{"formula": "ZrSbAs", "sg": "P4/mmm", "xc": "r²SCAN+rVV10", "unit cell volume (Z = 2) [Å³]": 142.5}
{"formula": "Fe2Ge", "sg": "P-3m1", "xc": "r2SCAN", "unit-cell volume [Å³]": 73.86, "number of atoms in the cell": 6}
{"formula": "La2Al3Ga", "sg": "Pmm2", "xc": "r²SCAN+D3(BJ)", "unit cell volume [Å³]": 149.0, "number of formula units Z": 1}
{"formula": "Ba3ZrAs3", "sg": "Cmce", "xc": "r²SCAN+rVV10", "unit cell volume (56 atoms) [Å³]": 1918, "volume per atom [Å³]": 34.25}
{"formula": "MgLu2Al", "sg": "Fm-3m", "xc": "PBEsol", "unit cell volume [Å³]": 359.0, "number of atoms in the cell": 16, "volume per atom [Å³]": 22.44}
{"formula": "tungsten(IV) telluride", "sg": "Pmn21", "xc": "r²SCAN+D4", "cell volume [Å³]": 318.7, "number of formula units Z": 4, "volume per atom [Å³]": 26.56}
{"formula": "monoclinic perovskite bismuth manganese trioxide", "sg": "C2/c", "xc": "r²SCANh", "unit-cell volume (Z = 8) [Å³]": 494.8, "volume per atom [Å³]": 12.37}
{"formula": "SrAuSi", "sg": "I-4m2", "xc": "r2SCAN", "conventional cell volume (Z = 4) [Å³]": 292.5, "volume per atom [Å³]": 24.37}